When Pd6TaHf [P63/mmc, hexagonal] is calculated with r2SCAN, the hull distance is 29 meV/atom, the cohesive energy is 5.52 eV/atom, the density of states at the Fermi energy is 0.30 per eV per atom, the band-structure Sommerfeld coefficient γ_band is 5.76 mJ/(mol K²), the density ρ is 13.37 g/cm3 and the SOC-corrected formation energy is -0.653 eV/atom.
When Ag2Au9Sb [P4/mmm] is calculated with r2SCAN, the hull distance is 52 meV/atom, the cohesive energy is 3.25 eV/atom, the density of states at the Fermi energy is 0.28 per eV per atom, the band-structure Sommerfeld coefficient γ_band is 7.8 mJ/(mol K²), the density ρ is 16.12 g/cm3 and the SOC-corrected formation energy is 0.012 eV/atom.
We ran r2SCAN on Pt2CoY6 [P21/c, monoclinic] and found that its hull distance is 63 meV/atom, its cohesive energy is 5.17 eV/atom, its density of states at the Fermi energy is 0.81 per eV per atom, its band-structure Sommerfeld coefficient γ_band is 17.19 mJ/(mol K²), its density ρ is 6.98 g/cm3 and its SOC-corrected formation energy is -0.623 eV/atom.
We ran r2SCAN on Ni9ScCa2 [R-3m, rhombohedral] and found that its hull distance is 32 meV/atom, its cohesive energy is 4.35 eV/atom, its density of states at the Fermi energy is 0.65 per eV per atom, its band-structure Sommerfeld coefficient γ_band is 18.2 mJ/(mol K²) and its density ρ is 6.60 g/cm3.
We ran r2SCAN on ordered Sc4.5In1.5N [P-3m1, trigonal] and found that its hull distance is 29 meV/atom, its cohesive energy is 4.77 eV/atom, its density of states at the Fermi energy is 0.66 per eV per atom, its band-structure Sommerfeld coefficient γ_band is 10.92 mJ/(mol K²) and its density ρ is 4.77 g/cm3.
When Bi8Au2Rh3 [Cmmm, orthorhombic] is calculated with r2SCAN+rVV10, the hull distance is 141 meV/atom, the cohesive energy is 3.52 eV/atom, the density of states at the Fermi energy is 0.53 per eV per atom, the band-structure Sommerfeld coefficient γ_band is 16.2 mJ/(mol K²), the density ρ is 12.15 g/cm3 and the SOC-corrected formation energy is 0.047 eV/atom.
When TiMo2NiP4 [P-3m1] is calculated with r2SCAN, the hull distance is 21 meV/atom, the cohesive energy is 5.07 eV/atom, the density of states at the Fermi energy is 0.40 per eV per atom, the band-structure Sommerfeld coefficient γ_band is 7.60 mJ/(mol K²) and the density ρ is 6.21 g/cm3.
When PdScY2 [P4/mmm, tetragonal] is calculated with r2SCAN, the hull distance is 98 meV/atom, the cohesive energy is 4.49 eV/atom, the density of states at the Fermi energy is 0.77 per eV per atom, the band-structure Sommerfeld coefficient γ_band is 7.24 mJ/(mol K²) and the density ρ is 5.34 g/cm3.